Computed values

r2SCAN meta-GGA run on Ba2La4Ti5O18 in R3m, #160 finished: volume of the conventional unit cell (hexagonal axes, 87 atoms) = 1083 Å³, volume per atom = 12.45 Å³
PET-OMat-S (machine-learned potential) run on SrAg4P2 in R-3m finished: volume of the conventional unit cell (hexagonal axes) = 422.9 Å³, number of atoms in the cell = 21
SevenNet-l3i5 (machine-learned potential) run on Li2HOI in Pnma finished: volume of the conventional unit cell = 396.4 Å³, number of atoms in the cell = 20
r2SCAN meta-GGA run on GdTa3O9 in Pnma, #62 finished: volume of the conventional unit cell = 613.1 Å³, number of atoms in the cell = 52
DFT (PBEsol) run on Fe3PtSeTe3 in P3m1, #156 (remark: doubtful) finished: volume of the conventional unit cell (8 atoms) = 141.4 Å³
r2SCAN meta-GGA run on ScRhSb in F-43m, #216 finished: volume of the conventional unit cell (12 atoms) = 248.3 Å³
BEEF-vdW run on Al2BiPTe4 in P2/m, #10 finished: volume of the conventional unit cell (Z = 1) = 222.3 Å³
r2SCAN meta-GGA run on Mn2Fe5AuN7 in R3m finished: volume of the conventional unit cell (hexagonal axes, 45 atoms) = 445.5 Å³
r2SCAN meta-GGA run on Ba3Cu2O5 in Cm, #8 finished: volume of the conventional unit cell (40 atoms) = 698.0 Å³
vdW-DF-cx run on Sr2CdBi2 in Cmc2_1, #36 finished: volume of the conventional unit cell = 681.8 Å³, number of atoms in the cell = 20
DFT (PBEsol) run on HfZrCN in P3m1, #156 finished: volume of the conventional unit cell = 48.22 Å³, number of formula units Z = 1, volume per atom = 12.05 Å³
r2SCAN+D3(BJ) run on scandium disilicide (ScSi2) in Cmcm, #63 finished: volume of the conventional unit cell = 197.3 Å³, number of atoms in the cell = 12, volume per atom = 16.44 Å³